With r2SCAN+rVV10 with HSE06 band edges, we obtain for F substituting for Se in AlSiSe3 in No. 162 (under the most favorable growth conditions for the defect) (remark: further charges may be stable) a formation energy for EF in the middle of the band gap of 1.72 eV.
Calculations on F substituting for O in NbTaLi2O6 in No. 146 (Wyckoff position 9b at (0.05, 0.34, 0.78), most favourable chemical potential limit for the defect) with r2SCAN with HSE06 band edges (remark: further charges may be stable) yield a formation energy for EF in the middle of the band gap of -0.84 eV.
With r2SCAN with HSE06 band edges, we obtain for Al substituting for Zn in chalcopyrite SnZnP2 in No. 122 (under the most favorable growth conditions for the defect) a formation energy for EF in the middle of the band gap of 0.21 eV.
Calculations on Li on Ag's site in LiAg2PS4 in I-42m (in the growth that favours it most) with r2SCAN with HSE06 band edges yield a formation energy for EF in the middle of the band gap of 0.01 eV.
Calculations on a Hf vacancy in Ti2HfCaO7 in No. 2 (Wyckoff position 2i (0.25, 1.0, 0.48), at the chemical potential limit that most favours the defect) with r2SCAN with HSE06 band edges yield a formation energy for EF in the middle of the band gap of 4.15 eV.
With r2SCAN with HSE06 band edges, we obtain for Co at an interstitial site in c-Si (under the most favorable growth conditions for the defect) a formation energy for EF in the middle of the band gap of 2.48 eV.
With r2SCAN+rVV10 with HSE06 band edges, we obtain for Se vacancy in CsErZnSe3 in Cmcm (site 8f at 0 0.38 0.56, in the growth that favours it most) (remark: further charges may be stable) a formation energy for EF in the middle of the band gap of 1.62 eV.
With r2SCAN+rVV10 with HSE06 band edges, we obtain for interstitial Sr in Sr3Te2S in I4/mmm (in the growth that favours it most) (remark: further charges may be stable) a formation energy for EF in the middle of the band gap of 0.40 eV.